Calculated properties

| crystal | space group | case | theory | result |
|---|---|---|---|---|
| ordered Rb0.5Li0.5LaSe2 | Cmcm | at T = 300 K | r2SCAN+rVV10 | a-axis κph within one 100 nm crystallite 1.9 W/(m K); b-axis κph within one 100 nm crystallite 1.0 W/(m K); phonon thermal conductivity in the c direction inside one 100 nm grain 1.1 W/(m K) |
| Mg6Bi2PN | Fm-3m | (100) face, terminated by a half-occupied layer of Bi, with Mg beneath | DFT (r2SCAN) | E_vac − EF 3.88 eV |